1. BaMgAs2 (I4/mmm): r²SCAN+rVV10 absorptive part of the interband relative permittivity at 3 eV 4.3, absorptive part of the interband relative permittivity at 5 eV 11
2. amorphous HfSiO4, C on Si's site, mean over sites: HSE06 (remark: this method missed its lab check; a learned potential made the glass; only 3 of 6 sites gave a value) E_vert(-1→0) referenced to the valence band maximum 2.14 eV, vertical transition level (-1 → 0), depth below the conduction band minimum 3.82 eV